Computed values

With r²SCAN+rVV10, we obtain for a substitutionally disordered alloy of WxZr1−xS2 (x = 0.95) [R3m] an energy of mixing of 14.4 meV/atom, an interaction parameter Ω of 0.908 eV per shared site, a total spin moment per atom of 0.00 μB/atom, a density of 7.41 g/cm³ and an excess volume relative to Vegard's law of -0.8 %. With DFT-r2SCAN, we obtain for a substitutionally disordered alloy of MgSixGe1−xP2 (x = 0.625) [I-42d] an energy of mixing of 0.7 meV/atom, an interaction parameter Ω of 0.013 eV per shared site, a density of 2.55 g/cm³ and an excess volume relative to Vegard's law of 0.0 %. With DFT-r2SCAN, we obtain for a substitutionally disordered alloy of ScxZr1−xSi (x = 0.733) [Cmcm] an energy of mixing of 7.2 meV/atom, an interaction parameter Ω of 0.074 eV per shared site, a density of 3.95 g/cm³ and an excess volume relative to Vegard's law of -0.1 %. With DFT-r2SCAN, we obtain for a substitutionally disordered alloy of (LaxGd1−x)2O3 (x = 0.75) [P-3m1] an energy of mixing of 9.5 meV/atom, an interaction parameter Ω of 0.127 eV per shared site, a density of 7.01 g/cm³ and an excess volume relative to Vegard's law of 0.2 %. Calculations on a substitutionally disordered alloy of SrZrxRu1−xO3 (x = 0.25) [Pnma] with DFT-r2SCAN yield an energy of mixing of 0.1 meV/atom, an interaction parameter Ω of 0.003 eV per shared site, a total spin moment per atom of 0.30 μB/atom, a density of 6.19 g/cm³ and an excess volume relative to Vegard's law of 0.0 %. Calculations on a substitutionally disordered alloy of Sc2Ge0.7Si1.3O7 [C2/m] with DFT-r2SCAN yield an energy of mixing of 3.8 meV/atom, an interaction parameter Ω of 0.093 eV per shared site, a density of 3.69 g/cm³ and an excess volume relative to Vegard's law of -0.1 %. With DFT-r2SCAN, we obtain for a substitutionally disordered alloy of Ru1−xRex (x = 0.75) [P6_3/mmc] an energy of mixing of -45.1 meV/atom, an interaction parameter Ω of -0.241 eV per shared site, a density of 19.04 g/cm³ and an excess volume relative to Vegard's law of 0.0 %. With DFT-r2SCAN, we obtain for a substitutionally disordered alloy of TixSc1−xRh3 (x = 0.5) [Pm-3m] an energy of mixing of 2.9 meV/atom, an interaction parameter Ω of 0.046 eV per shared site, a density of 10.26 g/cm³ and an excess volume relative to Vegard's law of 0.1 %. With DFT-r2SCAN, we obtain for a substitutionally disordered alloy of Cu2Cd0.25Zn0.75GeSe4 [I-42m] an energy of mixing of 1.2 meV/atom, an interaction parameter Ω of 0.052 eV per shared site, a density of 5.57 g/cm³ and an excess volume relative to Vegard's law of 0.0 %. Calculations on a substitutionally disordered alloy of Si2.25Fe0.75N4 [P6_3/m] with DFT-r2SCAN yield an energy of mixing of 89.1 meV/atom, an interaction parameter Ω of 1.109 eV per shared site, a density of 3.49 g/cm³ and an excess volume relative to Vegard's law of 2.5 %. With DFT-r2SCAN, we obtain for a substitutionally disordered alloy of AlN1−xAsx (x = 0.033) [P6_3mc] an energy of mixing of 56.8 meV/atom, an interaction parameter Ω of 3.523 eV per shared site, a density of 3.34 g/cm³ and an excess volume relative to Vegard's law of -0.1 %. With DFT-r2SCAN, we obtain for a substitutionally disordered alloy of YxSc1−xVO4 (x = 0.75) [I4_1/a] an energy of mixing of 7.3 meV/atom, an interaction parameter Ω of 0.232 eV per shared site, a density of 4.66 g/cm³ and an excess volume relative to Vegard's law of 0.1 %. Calculations on a substitutionally disordered alloy of La2MgRh0.5Ti0.5O6 [P2_1/c] with DFT-r2SCAN yield an energy of mixing of 1.1 meV/atom, an interaction parameter Ω of 0.044 eV per shared site, a total spin moment per atom of 0.05 μB/atom, a density of 6.41 g/cm³ and an excess volume relative to Vegard's law of 0.0 %.